Calculated properties

According to r2SCAN+rVV10 shifted to the HSE06 gap, Rb₂PtPo₂ in Immm, orthorhombic has a refractive index in the long-wavelength limit of 2.74, a high-frequency relative permittivity of 7.51, a RI at 589 nm of 3.68, a long-wavelength Δn of 0.962, a birefringence at 589 nm of 1.982 and an energy at which direct absorption first reaches 1 per micrometre of 1.96 eV. At the r2SCAN shifted to the HSE06 gap level, Na₃Er₃TeS₈ in R-3m, rhombohedral shows a refractive index in the long-wavelength limit of 2.52, a high-frequency relative permittivity of 6.35, a RI at 589 nm of 2.81, a long-wavelength Δn of 0.262, a birefringence at 589 nm of 0.428 and an energy at which direct absorption first reaches 1 per micrometre of 2.66 eV.